DFT results

* monoclinic zinc ruthenium oxide (ZnRuO4) (P2/c, No. 13), P_i defect: DFT (r2SCAN) (remark: may include the filling of a band) binding energy of one added P atom 6.52 eV